Simulation summary

Formula, Space group, Theory, Remark, Total spin moment [μB per formula unit]
nitinol, "Cc, monoclinic", r²SCAN, the magnetic order is undecided, 0.00
barium monosilicide, "Cmcm, orthorhombic", r²SCAN, -, 0.00
arsenic trioxide, "P2_1/c, monoclinic", GGA-PBE, -, 0.00
YRh2Ge2, "I4/mmm, tetragonal", r²SCAN, -, 0.00
Cs2HfSe3, Cmcm, r2SCAN+rVV10, -, 0.00
Ag2Zn2SiO5, "Ibam, orthorhombic", r²SCAN, -, 0.00
Na6AlAs3, "P6_3/m, hexagonal", r²SCAN, -, 0.00
VIrGe, "Pnma, orthorhombic", r²SCAN, -, 0.00
RbFePdF6, "F-43m, cubic", HSE, -, 3.00
CoNiCuPd, Pmm2, r²SCAN, another spin order may be lower, 2.84
Cs2TlNpBr6, "Pmmn, orthorhombic", r2SCAN+U, -, 4.0
NaCuMnSe2, "P3m1, trigonal", r²SCAN, -, 0.00
Y5Bi4Te, "I4/m, tetragonal", r2SCAN+rVV10, -, 0.00
Li4(SO4)S, "C2, monoclinic", r²SCAN, -, 0.00
Fe4Pt4Pd2Mn5Ni, "P2/m, monoclinic", r²SCAN, not the ground state; doubtful: it relaxed to a cell whose proportions differ from the given one's by over 8%, 35.85
YCuAs2, "P4/nmm, tetragonal", r²SCAN, -, 0.00
UCuAs2, P4/nmm, r²SCAN, other calculations of this phase find no net moment, 2.34
NaDySe2, "R-3m, rhombohedral", r2SCAN+rVV10, 4f moments left out, 0.00
TcAu2Tl5, "P321, trigonal", r²SCAN, -, 0.00
Ti4N, Cmmm, r2SCAN+rVV10, -, 0.00
Tl4CaI2Br4, "P4/mnc, tetragonal", r2SCAN+rVV10, -, 0.00
FeCo2B3, "Pnma, orthorhombic", r²SCAN, the magnetic order is undecided, 1.22
SrZnTe2, "I4/mcm, tetragonal", r²SCAN, -, 0.00
TlAg2CrCl8, "P2/m, monoclinic", r2SCAN+U+rVV10, -, 0.00
Na4In2Te3, "R-3m, rhombohedral", r2SCAN+rVV10, -, 0.00
AlZr3N2, "P6_3/mmc, hexagonal", r²SCAN, -, 0.00
Tl3Bi3NpS8, "R-3m, rhombohedral", r2SCAN+rVV10, -, 0.00
LiNb2O5, "Cc, monoclinic", r²SCAN, -, 0.00
barium hexafluoroiridate(IV), "R-3m, rhombohedral", GGA-PBE, -, 1.00
Sr3(BO3)P, "P6_3/mmc, hexagonal", GGA-PBE, -, 0.00
K5Co8S10, "P1, triclinic", r²SCAN, -, 5.00
Li3Cu2Si, "P-3m1, trigonal", r2SCAN+rVV10, -, 0.00